Q: What does DFT (PBE) give for TlPrTe$_2$ (R-3m)?
A: The energy of formation is -1.08 eV/atom.

Task: estimate the r2SCAN+rVV10 result for CaZrF$_6$ (R-3).
Answer: energy of formation -4.12 eV/atom

Task: estimate the r2SCANh result for BaInO$_2$Cl (P-6m2).
Answer: energy of formation -1.92 eV/atom

Q: What does DFT (r2SCAN) give for NaAlS$_2$ (I4/mcm)?
A: The energy of formation is -1.38 eV/atom.

Q: What does DFT (PBEsol) give for CsCl-type PdCa (Pm-3m)?
A: The energy of formation is -0.61 eV/atom.

Task: estimate the DFT (r2SCAN) result for K$_2$Na$_2$SiO$_4$ (P-1).
Answer: energy of formation -2.23 eV/atom

Q: What does SevenNet-0 (machine-learned potential) give for Cs2FCl (R-3m)?
A: The energy of formation is -2.30 eV/atom.

Task: estimate the DFT (r2SCAN) result for Ba$_5$Ga$_5$Bi (P-6m2).
Answer: energy of formation -0.67 eV/atom

Task: estimate the DFT (r2SCAN) result for rock salt NbC.
Answer: energy of formation -0.64 eV/atom
Experimentally, it has a formation enthalpy of -138.9 kJ/mol (298 K).

Task: estimate the DFT (r2SCAN) result for Rb$_3$TmS$_3$ (C2/m).
Answer: energy of formation -1.70 eV/atom

Task: estimate the DFT (r2SCAN) result for CaZn$_2$As$_2$ (P-3m1).
Answer: energy of formation -0.81 eV/atom

Task: estimate the optB86b-vdW result for BaOs$_2$P$_2$ (I4/mmm).
Answer: energy of formation -0.69 eV/atom

Task: estimate the DFT-LDA result for Hf$_2$TiCN$_2$ (P-3m1).
Answer: energy of formation -1.80 eV/atom

Q: What does DFT-LDA give for Ba$_2$AgAuBi$_2$ (P-6m2)?
A: The energy of formation is -0.75 eV/atom.

Q: What does DFT (r2SCAN) give for SrMn$_2$N$_2$ (P-3m1)?
A: The energy of formation is -0.65 eV/atom.

Task: estimate the hybrid DFT (HSE06) result for Cs$_3$AuO$_3$ (P-1).
Answer: energy of formation -0.89 eV/atom